Computed values

- AlRhF6 [R-3]: r2SCAN meta-GGA unit cell volume (hexagonal axes) 266.4 Å³, number of formula units Z 3, volume per atom 11.10 Å³
- Mn3AlAs3 [Cm]: r2SCAN+rVV10 unit cell volume (Z = 6) 790.9 Å³
- SnMg2GeP4 [I-4, tetragonal]: r2SCANh unit cell volume (16 atoms) 374.1 Å³, volume per atom 23.38 Å³
- W2Co3Ni3 [R32]: DFT (PBEsol) unit cell volume (hexagonal axes) 276.7 Å³, number of atoms in the cell 24, volume per atom 11.53 Å³
- intermetallic Ru2Al3 [I4/mmm, tetragonal]: DFT (PBEsol) unit cell volume (Z = 2) 134.5 Å³, volume per atom 13.45 Å³
- rhodium sulfide (Rh2S3) [Pbcn, orthorhombic]: DFT (PBEsol) unit cell volume (Z = 4) 305.8 Å³
- Mg3Si6P8 [P4332, cubic]: r2SCAN+rVV10 unit cell volume 1423 Å³, number of formula units Z 4
- CdBaPF [P4/nmm, tetragonal]: CHGNet 0.3.0 (machine-learned potential) unit cell volume 187.8 Å³, number of formula units Z 2, volume per atom 23.48 Å³
- rubidium zinc arsenide (RbZnAs) [P4/nmm, tetragonal]: r2SCAN+rVV10 unit cell volume (6 atoms) 152.8 Å³
- NiFe [R-3m]: MEAM (force field) unit cell volume (hexagonal axes, Z = 3) 68.78 Å³
- yttrium aluminum silicide (YAl2Si2) [P-3m1, trigonal]: r2SCAN meta-GGA unit cell volume 100.1 Å³, number of formula units Z 1
- simple cubic Si: revPBE unit cell volume 16.40 Å³, number of atoms in the cell 1